DFT results

We ran Boltzmann equation in r2SCAN+rVV10 on Ag2CO3 (P21/m) (remark: relaxed again to an a axis 10% shorter than its try's) and found that its mean width of the phonons, as a share of their frequency, at 300 K by the Boltzmann equation in r2SCAN is 9.05 %. When MgBeMn2Ga4Mo3O16 (P3m1) (temperature: 300) is calculated with Boltzmann equation in r2SCAN, the mean width of the phonons, as a share of their frequency, at 300 K by the Boltzmann equation in r2SCAN is 1.38 % and the share of the lattice thermal conductivity that is tunnelling between modes at 300 K by the Boltzmann equation in r2SCAN is 3.81 %.